O4PtSn (space group P2/m) by r²SCAN -> effective mass of electrons at an angle of 2° to [101] 0.28 m_0, effective mass of electrons at an angle of 3° to [10−1] 0.63 m_0, electron effective mass along b 0.64 m_0
Ba3Ta2VO9 (space group P-3m1), (01-11) surface, ending in Ba3O3 over Ta2VO6, from the bulk band edges by HSE (remark: The ionisation energy lies outside the usual range, so it may be wrong) -> surface ionisation energy 1.62 eV
MoS4Zr (space group Pm) by rVV10 -> cell volume per atom 20.3 Å³/atom
Ca2MgIn (space group Fm-3m) by r²SCAN -> interband ε_2 at 0.5 eV 45, interband ε_2 at 0.75 eV 42, interband ε_2 at 1 eV 21, interband ε_2 at 1.25 eV 11, interband ε_2 at 1.5 eV 11, interband ε_2 at 2 eV 23
AsLa2P4Sc3 (space group Imm2), +0.8% equibiaxial strain in (010) by GGA-PBEsol (remark: without LO-TO splitting) -> ω_max(Γ) 319 1/cm
CaIn4MgS8 (space group R3m) by r²SCAN -> B/G 3.98, speed of longitudinal sound waves 4.77 km s⁻¹, transverse speed of sound 2.07 km s⁻¹, v_m 2.34 km s⁻¹, Θ_D 243 K, minimum lattice thermal conductivity 0.60 W m-1 K-1
Pd5ZnAl6 (space group P2/m) by r²SCAN -> plasma energy 6.62 eV, rms electron group velocity at E_F 9.95 ×10⁵ m/s, ρ_0λ product 11.5 ×10⁻¹⁶ Ω m², ħω_p,min 6.20 eV, maximum plasma frequency 7.05 eV, ρ_0λ along the best axis 10.2 ×10⁻¹⁶ Ω m²
La2Sb2O7 (space group P1) by r²SCAN -> C24 -5.4 GPa, C25 -5.7 GPa, C26 -5.8 GPa, C34 2.9 GPa, C35 -0.5 GPa, C36 1.5 GPa
(100) In4SbSe3 surface (space group I4/mmm), t_film = 8.8 Å by HSE -> mean density of states in a window of roughly ±0.2 eV centred on E_F 0.280 states/eV per atom
Ir3Mg2Sn2 (space group R-3m) by r²SCAN -> 400–700 nm absorption cross section per volume of a sphere in water in the small-particle limit 20 μm²/μm³, 700–1350 nm absorption cross section per volume of a sphere in water in the small-particle limit 5.6 μm²/μm³
Al7C3N3 (space group P6_3mc) by r²SCAN -> Bader partial charge averaged over Al sites 2.42 e, Bader partial charge averaged over C sites -3.18 e, Bader partial charge averaged over N sites -2.47 e
Bi3O7Ta (space group C222_1) by r²SCAN -> Kurtz–Perry effective second-harmonic generation coefficient d_KP 0.84 pm/V, largest nonlinear optical coefficient d with fundamental and second harmonic polarised in the same direction 1.15 pm/V, Miller's delta 0.007 pm/V
a-O-Sn (33.3 at.% Sn, balance O), H in an interstitial position, site-averaged by r²SCAN (remark: the same calculation in HSE06 failed its lab check; a learned potential made the glass; only 1 of 6 sites gave a value) -> (−1/+1) thermodynamic transition level above the valence band edge 2.04 eV
LaRuNAs (space group P4/nmm), neutral La interstitial, 32-atom cell by TM -> mean density of states in a window of roughly ±0.4 eV centred on E_F 0.314 states/eV per atom
AuSc3 (space group Immm) by r²SCAN -> spectral width of the hyperbolic regime 0.00 eV, average interband contribution to Im(ε) in the 800–2500 nm range 35
Mn2Se3V (space group P2_1/m) by r²SCAN+rVV10 -> C44 29.0 GPa, C55 14.8 GPa, C66 16.6 GPa, C15 8.1 GPa, C25 8.9 GPa, C35 13.7 GPa
Sc5GeTe4 (space group I4/m) by r²SCAN -> cell volume per atom 24.7 Å³/atom
β-GeSe2 (space group P21/c), Al on Ge's site, site 4e at 0.33 0.69 0.23, in the growth that favours it most by r²SCAN+rVV10 with HSE06 band edges -> formation energy with the Fermi level at midgap 0.21 eV
La10O3Si8 (space group P6/mmm) by r²SCAN -> K 83 GPa
FeNi3Pd12 (space group P4/mmm) by r²SCAN + SOC -> MAE per unit volume -0.35 MJ/m³, anisotropy energy E_ani -0.12 meV per magnetic atom, spin contribution to the magnetization 0.55 T
BaGeIr (space group P2_13) by r²SCAN -> interband ε_2 at 3 eV 9.3, interband ε_2 at 5 eV 6.1
HfO6V2 (space group C2/m) by Boltzmann equation in r²SCAN+U (remark: without scattering by spins) -> lattice thermal conductivity anisotropy κ_max/κ_min at room temperature (r2SCAN+U, BTE) 1.87, lattice thermal conductivity along the least conductive direction at room temperature (BTE, r2SCAN+U) 4.74 W m-1 K-1, κ_l,avg at room temperature from r²SCAN+U 7.00 W m-1 K-1
Mg2VPd9 (space group P4/mmm) by r²SCAN -> 3d-projected local density of states at the Fermi level per eV per vanadium atom 1.25, 4d-projected local density of states at the Fermi level per eV per palladium atom 0.83
AgCa3Zn8 (space group R3m) by r²SCAN -> density of electronic states at ε_F 0.37 per eV per atom
CdS (space group R3m) by r²SCAN+rVV10 and r²SCAN -> highest thickness-shear piezoelectric coupling K² 6.2 %, largest effective transverse piezoelectric coefficient of a clamped film 0.46 C m⁻², maximum harvesting FOM (e_31,f)²/(ε_0ε_r) 2.5 GPa
AgNi3Pd5 (space group Cmmm) by PBEsol+DMFT at 600 K with a fixed double counting -> DMFT magnetic-ion character of the band-edge states (lesser of the two edge values, 0 if there is no gap or a broad band defines it) 0.00 %
KSr2Nb3O9 (space group P-3m1) by r²SCAN -> T_vis of a 10 nm film 98 %, spectral width of the hyperbolic regime 0.00 eV, average interband contribution to Im(ε) in the 800–2500 nm range 0.37
O4Pb3 (space group P4_2/mbc), Pd dopant on a Pb site (6-fold site), on 1 of 12 sublattice sites by GGA-PBEsol (remark: doubtful: two programs disagree under PBEsol) -> substitution energy 1.45 eV
Ba2Mg3InGe4 (space group P-4m2) by r²SCAN -> calculated electronic band gap 0.00 eV
Na2AuSb2 (space group C2/m) by r²SCAN+rVV10 -> formation enthalpy -0.40 eV/atom
chalcopyrite CdP2Si, In dopant on a Cd site by HSE -> (0/+1) thermodynamic transition level above the valence band edge 1.98 eV, (0/+1) thermodynamic transition level below the conduction band edge 0.03 eV
Co3RhSn3Ge3Te6 (space group R-3) by r²SCAN -> ρ 7.36 g/cc, decomposition energy (negative if stable) 18 meV per atom, atomization energy per atom 3.66 eV/atom